DFT results

When osmium ditelluride in No. 58 is calculated with r2SCAN shifted to the HSE06 gap, the theoretical absorption onset relative to the band gap is 0.69 eV, the direct absorption onset at α = 10 μm⁻¹ is 1.97 eV, the absorption coefficient at 589 nm from direct transitions is 16 per μm and the photovoltaic efficiency limit of a 0.5 μm film from direct optical transitions is 15.6 %.
We ran r2SCAN+U shifted to the HSE06 gap on Ca2Ni3O8 in No. 12 and found that its theoretical absorption onset relative to the band gap is 0.25 eV, its direct absorption onset at α = 10 μm⁻¹ is 3.08 eV, its absorption coefficient at 589 nm from direct transitions is 0.00 per μm and its photovoltaic efficiency limit of a 0.5 μm film from direct optical transitions is 7.6 %.
When Ca3NbN3 in No. 63 is calculated with r2SCAN shifted to the HSE06 gap, the theoretical absorption onset relative to the band gap is 0.00 eV, the direct absorption onset at α = 10 μm⁻¹ is 1.24 eV and the photovoltaic efficiency limit of a 0.5 μm film from direct optical transitions is 33.3 %.
When TlRhO2 in No. 11 is calculated with r2SCAN+rVV10 shifted to the HSE06 gap, the theoretical absorption onset relative to the band gap is 0.45 eV, the direct absorption onset at α = 10 μm⁻¹ is 1.87 eV, the absorption coefficient at 589 nm from direct transitions is 21 per μm and the photovoltaic efficiency limit of a 0.5 μm film from direct optical transitions is 18.9 %.